crystal  functional  remark  electronic dielectric constant  static dielectric constant
Zr₂₈Hf₁₀.₄O₃₁.₄N₃₀.₂ glass  r2SCAN+rVV10  a learned potential made the glass  6.31  33.4
Si₂₃.₁Y₁₄.₈O₄₉.₇N₁₂.₄ glass  r2SCAN+rVV10  a learned potential made the glass  3.26  10.6
B-Al-Si-Mg-O glass (cation ratio B:Al:Si:Mg = 65:19:10:6)  r2SCAN+rVV10  a learned potential made the glass  2.22  4.24
In-Mg-W-O glass (cation ratio In:Mg:W = 67:19:14)  r2SCAN+rVV10  a learned potential made the glass  4.24  18.7
amorphous Si63La37 oxynitride with 22% N  r2SCAN+rVV10  a learned potential made the glass  3.48  13.5